At the r2SCAN+rVV10 level, orthorhombic O5 Pd1 S2 (Cmcm) shows a distance to the next valence band of 0.74 eV.
At the r²SCAN level, CsBa2Ni2H11 (I4/mmm) shows a distance to the next valence band of 1.99 eV.
At the r²SCAN level, monoclinic In1 Na3 O6 Tl2 (C2/m) shows a distance to the next valence band of 0.00 eV.
According to r²SCAN, rhombohedral Al4 La1 Nd3 O12 (R32) has a distance to the next valence band of 0.08 eV.
At the r2SCAN+rVV10 level, orthorhombic Se3 Sn2 Sr1 (Immm) shows a distance to the next valence band of 1.12 eV.
According to r2SCAN+rVV10, tetragonal Ag1 Al1 Mg2 Te4 (I$\bar{4}$2m) has a distance to the next valence band of 0.03 eV.
At the r2SCAN+rVV10 level, C14H4Br10 (P-1) shows a distance to the next valence band of 0.14 eV.
According to r2SCAN+rVV10, C13H15O4P (P21) has a distance to the next valence band of 0.00 eV.